DFT results

| Formula | Space group | System | Functional | Magnetic-ion contribution to the states at the poorer edge of the DMFT gap (0 if there is no gap or a wide band sets it) [%] |
|---|---|---|---|---|
| CoV$_2$O$_4$ (cobalt vanadium oxide) | I4$_1$/amd | j: 0.3, double counting: following, bands: pbesol, kelvin: 600 | PBEsol+DMFT at 600 K with J = 0.3 eV | 0.00 |